crystal & theory & work of separation (WoS) [J m⁻²] & d$_{min}$ (film–substrate) [angstrom] & dipole potential step across the interface [eV] \\
\hline
rhombohedral BaSiF$_{6}$(11-20)/cubic KBr(100) & r2SCAN+rVV10 & 0.291 & 2.66 & 0.294 \\